| Formula | Symmetry | Theory | Result | experiment |
|---|---|---|---|---|
| BaCu3Te3 | P63/m | DFT (r2SCAN) | volume per atom 24.2 Å^3/atom | - |
| cesium sulfide Cs$_{2}$S | Pnma, #62 | r2SCAN+rVV10 | mass density 4.23 g/cm3; cohesion energy 2.82 eV/atom | density = 4.19 g/cm³ (direct density measurement), cohesive energy = 191 kcal/mol, or 2.76 eV per atom (298 K) |